Calculated properties

At the GGA-PBEsol level, HgMn2GeO6 (R3) (remark: another spin order may be lower) shows a total magnetic moment of 2.0 μB per formula unit.
At the GGA-PBE level, LiBO2 (lithium metaborate) (Pna21, No. 33) shows a total magnetic moment of 0.00 μB per formula unit.
According to r2SCAN+rVV10, Sr2CdAs2 (Cmc21, No. 36) has a total magnetic moment of 0.00 μB per formula unit.
At the r²SCAN level, Sr2Pd6Si (R-3m) shows a total magnetic moment of 0.00 μB per formula unit.
According to r²SCAN, Ba3NbVO8 (R3m, No. 160) has a total magnetic moment of 0.00 μB per formula unit.
At the DFT-LDA level, Ti2MnPd2CoAl2 (P-4m2) (remark: doubtful) shows a total magnetic moment of 0.00 μB per formula unit.
At the DFT-LDA level, RhCo2NiAl4 (R-3m) (remark: other calculations of this phase find no net moment) shows a total magnetic moment of 0.78 μB per formula unit.
At the r2SCAN0 level, CsKCa2F6 (P4/mmm) shows a total magnetic moment of 0.00 μB per formula unit.